Calculated properties

When AgZn₂InSe₄ [I-42m] is calculated with AM05, the volume of the conventional unit cell is 399.8 Å³ and the number of atoms in the cell is 16. We ran rigid-ion Morse (force field) on TiSi₃O₈ [P2/m] and found that its volume of the conventional unit cell is 106.1 Å³ and its number of formula units Z is 1. We ran r²SCAN on Y₄Mg₃In₁₄Sn₃N₂₄ [Cm] and found that its volume of the conventional unit cell is 1450 Å³ and its number of atoms in the cell is 96. When SiSe2 [Fd-3m] is calculated with AM05, the volume of the conventional unit cell is 1191 Å³, the number of atoms in the cell is 24 and the volume per atom is 49.61 Å³.